Computed values

We ran LDA on C$_3$H$_8$ClNO$_4$ (space group P2$_1$/c) (under 4 GPa) and found that its electron effective mass m* is 1.38 m_e.

When BaTaNbO$_6$ (space group Cm) is calculated with PBEsol, the electron effective mass m* is 1.20 m_e.